Computed values

triclinic Nb1 O6 Pb1 Ta1 (space group P$\bar{1}$, No. 2), ordered P$\bar{1}$ structure with 67% unlike-atom pairs
functional: hybrid DFT (HSE06)
energy relative to the Cm order: 1.525 meV/atom

Hf2TaSi2 (space group P4/mbm)
functional: DFT (r2SCAN)
shear modulus: 122 GPa
Young's modulus: 298 GPa

tetragonal Bi2 Hf2 Ni4 Sb2 Zr1 (space group I$\bar{4}$2m, No. 121)
functional: DFT (r2SCAN)
energy above hull: 0.0 meV/atom
cohesive energy: 4.79 eV/atom
density: 9.87 g/cm³
formation energy with spin-orbit coupling: -0.528 eV/atom

orthorhombic As1 Hf1 Nb2 (space group Cmcm, No. 63)
functional: DFT (r2SCAN)
quadrupole coupling size (Nb): 43.0 MHz
highest NQR line (Nb): 7.03 MHz
field gradient Vzz (As): 3.30 ×10²¹ V/m²
field gradient's asymmetry (As): 0.13
quadrupole coupling size (As): 24.8 MHz
highest NQR line (As): 12.5 MHz

rutile SnO2 (space group P42/mnm), Ga on Sn's site next to N on O's site
functional: DFT (r2SCAN)
remark: Ga_Sn–N_O(+3) has rearranged away from the named sites
transition level above valence band (+3/-1): 0.72 eV

trigonal ordered Sn$_{0.1875}$Ge$_{0.75}$Si$_{0.0625}$ (space group P3m1, No. 156), neutral Sn vacancy (site 3 of 3), 48-atom supercell, referenced to the pure elements
functional: vdW-DF-cx
remark: doubtful: it includes the strain energy of another functional's geometry
defect formation energy: 1.19 eV

cubic Rh1 Sc1 Te1 (space group F$\bar{4}$3m, No. 216)
functional: DFT (r2SCAN)
hole Frohlich coupling: 0.212
hole polaron binding: 6.1 meV
hole polaron mass: 0.32 m_e
mean longitudinal polar phonon: 29 meV

tetragonal As2 Cu1 Ga3 Te2 (space group P$\bar{4}$m2, No. 115), Cr-for-Cu substitution, under the most favorable growth conditions for the defect
functional: r2SCAN+rVV10 with HSE06 band edges
formation energy with Fermi level at valence band top (charge 0): 1.17 eV

V4Pt (space group R-3m)
functional: DFT (PBEsol)
lowest optical phonon at the zone centre (negative if imaginary): 151.8 cm⁻¹
resistivity from phonons at 300 K (in the basal plane): 30.61 μΩ cm
resistivity from phonons at 300 K (along c): 23.27 μΩ cm
electron-phonon coupling constant λ: 0.456
electrons' mean free path at 300 K: 3.813 nm

orthorhombic Sb1 Sn2 Te4 (space group Cmmm, No. 65)
functional: r2SCAN+rVV10
states at the Fermi level per eV per atom of its element (Sn 5s): 0.30
states at the Fermi level per eV per atom of its element (Sn 5p): 0.17
states at the Fermi level per eV per atom of its element (Sb 5s): 0.18
states at the Fermi level per eV per atom of its element (Sb 5p): 0.055
states at the Fermi level per eV per atom of its element (Te 5s): 0.012
states at the Fermi level per eV per atom of its element (Te 5p): 0.62

tetragonal In2 N1 Ni4 (space group I4/mmm, No. 139)
functional: DFT (r2SCAN)
colour CIELAB (L*): 72
colour CIELAB (a*): 5
colour CIELAB (b*): -2
colour CIELAB (C*): 6

Sc10RuZn3 (space group P63/mmc)
functional: DFT (r2SCAN)
magnetisation: 0.064 T
spin polarisation at Fermi level: -21 %

monoclinic Li3 Pu1 Se6 Y2 (space group C2/m, No. 12)
functional: DFT (r2SCAN)
mean electron mass: 15.00 electron masses

glassy 52.2TiO$_{2}$-14.3Ta$_{2}$O$_{5}$-23.6ZrO$_{2}$-9.9Al$_{2}$O$_{3}$ (mol%)
functional: r2SCAN with HSE06's shift
remark: a learned potential made the glass
computed Tauc gap: 4.234 eV
refractive index at 633 nm: 2.181

monoclinic Rh1 Y8 Zn2 (space group C2/m, No. 12)
functional: DFT (r2SCAN)
elastic constant (C46): 4.1 GPa

monoclinic Ag1 In1 Sn2 Te4 (space group P2/m, No. 10)
functional: DFT (PBEsol)
density of states within about 0.2 eV of the Fermi level: 0.383 states/eV per atom